Computed values

Formula  Symmetry  Case  Theory  Seebeck coefficient calculated with AMSET at 600 K and an electron concentration of 10¹⁹ cm⁻³ [uV/K]  Maximum n-type power factor at 600 K (AMSET) [μW/(cm K²)]  n-type PF_max at 600 K (AMSET, best axis) [μW/(cm K²)]  Ratio of the maximum n-type power factor along the best axis to the worst-axis power factor at the same carrier concentration (AMSET, 600 K)  ZT at optimal n-type doping (T = 600 K, assumed κ_L)
actinium phosphide (AcP)  Fm-3m  temperature: 600, bands: hse06, carriers: electrons, doping: 19  AMSET without the carriers' screening of phonons (r²SCAN's bands fitted to HSE06's, with spin-orbit coupling)  -298  18.7  18.7  1.0  0.67